DFT results

CoPS [Pca21]
functional: r²SCAN
first-order pressure coefficient of the electronic gap: 6.3 meV/GPa
calculated ∂Eg/∂(ln V): -1.00 eV
calculated logarithmic volume derivative of the minimum direct bandgap: -1.97 eV
modulus of hydrostatic compression: 159 GPa

Tl2UGeS4 [P2/m]
functional: r2SCAN+rVV10
zz component of the Ge electric-field-gradient tensor in its principal axis system: 1.39 ×10²¹ V/m²
asymmetry parameter η of the Ge EFG tensor: 0.57
magnitude of e²qQ/h at the Ge site: 6.61 MHz
highest NQR transition frequency for Ge: 1.07 MHz